DFT results

r2SCAN+rVV10 run on monoclinic Rb2Bi2PaS6 (space group C2/m, #12) finished: number of 4p electrons per rubidium atom in filled states = 6.0, DOS-weighted average of E − E_VBM over occupied Rb 4p states = -12.14 eV, number of 6s electrons per bismuth atom in filled states = 2.0, DOS-weighted average of E − E_VBM over occupied Bi 6s states = -11.26 eV, number of 6p electrons per bismuth atom in filled states = 2.1, number of 6d electrons per protactinium atom in filled states = 2.4